Simulation summary

formula, space group, method, remark, result, measured
La3Ni, "Pnma, No. 62", "r2SCAN, harmonic", -, "upper bound over lower bound of the lowest forbidden phonon frequency range (DFT-r2SCAN, 1 if there is none) 1.05; zero-point energy (r2SCAN) 13.7 meV atom⁻¹; entropy of lattice vibrations at 298 K at the r2SCAN level 212.0 J/(mol K)", -
YMgCrS4, "Imma, No. 74", DFT-r2SCAN, -, Cv (T = 50 K) 28.7 J/(mol K); Cv (T = 100 K) 81.9 J/(mol K); Cv (T = 200 K) 138.6 J/(mol K); Cv (T = 298 K) 156.8 J/(mol K); Cv (T = 600 K) 170.1 J/(mol K); Cv (T = 1000 K) 172.9 J/(mol K), -
Sr2AlO3F, P4/nmm, DFT-r2SCAN, -, vibrational contribution to the entropy at 50 K 7.7 J/(mol K); vibrational contribution to the entropy at 100 K 35.7 J/(mol K); vibrational contribution to the entropy at 200 K 97.3 J/(mol K); vibrational contribution to the entropy at 298 K 148.4 J/(mol K); vibrational contribution to the entropy at 600 K 256.2 J/(mol K); vibrational contribution to the entropy at 1000 K 342.3 J/(mol K), -
Ta6MnGa2, "P-62m, No. 189", DFT-r2SCAN, -, distance to the convex hull 60 meV atom⁻¹; cohesive energy Ec 6.47 eV per atom; Fermi-level density of states 0.51 per eV per atom; bare linear specific-heat coefficient γb 10.89 mJ/(mol K²); density 14.3 g/cc; DFT+SOC formation energy -0.185 eV per atom, -
CrB2, "R-3m, No. 166", "PBEsol, quasi-harmonic to first order, at constant pressure, with the electrons' part, if any", -, molar heat capacity Cp at 300 K using the PBEsol functional 46.2 J/(mol K), CrB2 (P6/mmm): heat capacity 12.24 cal/(mol K) (293 K)
BiPtTe, "P21/m, No. 11", r2SCAN+rVV10, -, distance to the convex hull 29 meV atom⁻¹; cohesive energy Ec 4.06 eV per atom; Fermi-level density of states 0.44 per eV per atom; bare linear specific-heat coefficient γb 3.09 mJ/(mol K²); density 11.36 g/cc; DFT+SOC formation energy -0.305 eV per atom, "BiPtTe (maslovite, Pa-3): density 11.81 g/cm³"
TiFe2Ga, Fm-3m, PBEsol+DMFT, -, electronic specific heat coefficient Cel/T 23.280 mJ/(mol K²), -
HfRh5Al4, "P4/mmm, No. 123", DFT-r2SCAN, -, distance to the convex hull 27 meV atom⁻¹; cohesive energy Ec 5.90 eV per atom; Fermi-level density of states 0.23 per eV per atom; bare linear specific-heat coefficient γb 5.5 mJ/(mol K²); density 9.51 g/cc; DFT+SOC formation energy -1.108 eV per atom, -
CrB-type NbB, Cmcm, PBEsol+DMFT, -, electronic specific heat coefficient Cel/T 1.264 mJ/(mol K²), Sommerfeld coefficient 1.55 mJ/(mol K²)
Ba3FeSbO7, "Cmcm, No. 63", "harmonic phonons (r2SCAN+U, with PBEsol+U's Born charges)", -, high-to-low edge ratio of the lowest vibrational band gap in r2SCAN with a Hubbard U correction (1 if no gap exists) 1.04; zero-point energy (r2SCAN+U) 52.8 meV atom⁻¹; vibrational entropy at 298 K (r2SCAN+U) 290 J/(mol K); harmonic lattice specific heat at T = 298 K at the r²SCAN+U level 250 J/(mol K), -
amorphous Zr64Cu36, -, DFT-r2SCAN, a learned potential made the glass, DOS(EF) 0.91 per eV per atom; unrenormalized Sommerfeld coefficient γ 2.5 ×10⁻⁴ k_B/K per atom, -
LaMnCo2, "R-3m, No. 166", DFT-r2SCAN, -, distance to the convex hull 219 meV atom⁻¹; cohesive energy Ec 4.06 eV per atom; Fermi-level density of states 1.20 per eV per atom; bare linear specific-heat coefficient γb 11.28 mJ/(mol K²); density 6.57 g/cc, -
Rh2Ga2Ge, "P-3m1, No. 164", DFT-r2SCAN, -, distance to the convex hull 82 meV atom⁻¹; cohesive energy Ec 4.59 eV per atom; Fermi-level density of states 0.45 per eV per atom; bare linear specific-heat coefficient γb 5.30 mJ/(mol K²); density 8.95 g/cc, -
Sr2Pt3Si, "Pmm2, No. 25", DFT-r2SCAN, -, distance to the convex hull 105 meV atom⁻¹; cohesive energy Ec 5.13 eV per atom; Fermi-level density of states 0.39 per eV per atom; bare linear specific-heat coefficient γb 5.58 mJ/(mol K²); density 9.33 g/cc; DFT+SOC formation energy -0.879 eV per atom, -
LaPtSi2, "Cmcm, No. 63", DFT-r2SCAN, -, distance to the convex hull 0.0 meV atom⁻¹; cohesive energy Ec 5.84 eV per atom; Fermi-level density of states 0.33 per eV per atom; bare linear specific-heat coefficient γb 3.12 mJ/(mol K²); density 8.23 g/cc; DFT+SOC formation energy -1.099 eV per atom, -
LuCu6O8, "Fm-3m, No. 225", PBEsol+DMFT, -, electronic specific heat coefficient Cel/T 128.78 mJ/(mol K²), -